According to r2SCAN, CsMgPdF₅ (cesium magnesium palladium fluoride) [Imma, #74] has an n-type DOS effective mass of 7.6 m_e, a conduction-band effective DOS at 300 K of 5.2e+20 per cm³, an energy difference between the first and second conduction bands of 0.19 eV, a hole effective mass m_h* of 1.4 m_e, a valence band DOS mass of 4.0 m_e and an effective density of states at the valence band edge at 300 K of 2e+20 per cm³.
At the r2SCAN level, h-tungstic oxide [P6₃/mcm, #193] shows an n-type DOS effective mass of 0.45 m_e, a conduction-band effective DOS at 300 K of 7.5e+18 per cm³, an energy difference between the first and second conduction bands of 0.33 eV, a hole effective mass m_h* of 2.0 m_e, a valence band DOS mass of 6.2 m_e and an effective density of states at the valence band edge at 300 K of 3.9e+20 per cm³.
According to r2SCAN, FrRh(SO4)2 [P-1] has an n-type DOS effective mass of 8.4 m_e, a conduction-band effective DOS at 300 K of 6.1e+20 per cm³, an energy difference between the first and second conduction bands of 0.15 eV, a hole effective mass m_h* of 3.5 m_e, a valence band DOS mass of 4.8 m_e and an effective density of states at the valence band edge at 300 K of 2.6e+20 per cm³.
According to r2SCAN+U+rVV10, CsTlWCl₆ (cesium thallium tungsten chloride) [P312, #149] has an n-type DOS effective mass of 9.6 m_e, a conduction-band effective DOS at 300 K of 7.4e+20 per cm³, an energy distance to the next-lowest conduction band with the same spin orientation of 0.97 eV, a hole effective mass m_h* of 2.8 m_e, a valence band DOS mass of 5.3 m_e and an effective density of states at the valence band edge at 300 K of 3.1e+20 per cm³.
According to r2SCAN+rVV10, In1 S3 Si1 [P-31m, #162] has an n-type DOS effective mass of 0.23 m_e, a conduction-band effective DOS at 300 K of 2.8e+18 per cm³, an energy difference between the first and second conduction bands of 0.73 eV, a hole effective mass m_h* of 1.3 m_e, a valence band DOS mass of 3.7 m_e and an effective density of states at the valence band edge at 300 K of 1.8e+20 per cm³.
At the r2SCAN+U level, Ni3 O14 P4 Pb1 [P2₁/c, #14] shows an n-type DOS effective mass of 13 m_e, a conduction-band effective DOS at 300 K of 1.2e+21 per cm³, an energy distance to the next-lowest conduction band with the same spin orientation of 0.00 eV, a hole effective mass m_h* of 13 m_e, a valence band DOS mass of 11 m_e and an effective density of states at the valence band edge at 300 K of 9e+20 per cm³.
At the r2SCAN+rVV10 level, Br2 F1 Sm1 [R3m, #160] shows an n-type DOS effective mass of 1.1 m_e, a conduction-band effective DOS at 300 K of 2.8e+19 per cm³, an energy difference between the first and second conduction bands of 1.11 eV, a hole effective mass m_h* of 1.1 m_e, a valence band DOS mass of 1.7 m_e and an effective density of states at the valence band edge at 300 K of 5.5e+19 per cm³.
At the r2SCAN+rVV10 level, Cs2RbTaPo4 [I-42m] shows an n-type DOS effective mass of 0.91 m_e, a conduction-band effective DOS at 300 K of 2.2e+19 per cm³, an energy difference between the first and second conduction bands of 0.04 eV, a hole effective mass m_h* of 0.93 m_e, a valence band DOS mass of 1.5 m_e and an effective density of states at the valence band edge at 300 K of 4.5e+19 per cm³.
According to r2SCAN, CaEu₃Nb₂O₉ (calcium europium niobium oxide) [P-3m1, #164] has an n-type DOS effective mass of 0.74 m_e, a conduction-band effective DOS at 300 K of 1.6e+19 per cm³, an energy distance to the next-lowest conduction band with the same spin orientation of 0.04 eV, an absolute energy difference between the majority- and minority-spin conduction band edges of 0.11 eV, a valence band DOS mass of 32 m_e and an effective density of states at the valence band edge at 300 K of 4.6e+21 per cm³.
According to r2SCAN+rVV10, F4 H7 N2 Sc1 [C2, #5] has an n-type DOS effective mass of 5.6 m_e, a conduction-band effective DOS at 300 K of 3.4e+20 per cm³, an energy difference between the first and second conduction bands of 0.29 eV, a hole effective mass m_h* of 3.6 m_e, a valence band DOS mass of 5.1 m_e and an effective density of states at the valence band edge at 300 K of 2.9e+20 per cm³.
According to r2SCAN+rVV10, Ag₂CdSnS₄ (silver cadmium tin sulfide) [Pc, #7] has an n-type DOS effective mass of 0.14 m_e, a conduction-band effective DOS at 300 K of 1.3e+18 per cm³, an energy difference between the first and second conduction bands of 1.06 eV, a hole effective mass m_h* of 1.3 m_e, a valence band DOS mass of 1.6 m_e and an effective density of states at the valence band edge at 300 K of 5.3e+19 per cm³.
At the r2SCAN+rVV10 level, BaTb2S4 [Pnma] shows an n-type DOS effective mass of 0.57 m_e, a conduction-band effective DOS at 300 K of 1.1e+19 per cm³, an energy difference between the first and second conduction bands of 0.28 eV, a hole effective mass m_h* of 1.0 m_e, a valence band DOS mass of 1.4 m_e and an effective density of states at the valence band edge at 300 K of 4.1e+19 per cm³.
According to r2SCAN, Ti₃SnO₈ (titanium tin oxide) [Immm, #71] has an n-type DOS effective mass of 1.4 m_e, a conduction-band effective DOS at 300 K of 4.3e+19 per cm³, an energy difference between the first and second conduction bands of 0.15 eV, a hole effective mass m_h* of 1.9 m_e, a valence band DOS mass of 2.0 m_e and an effective density of states at the valence band edge at 300 K of 7.1e+19 per cm³.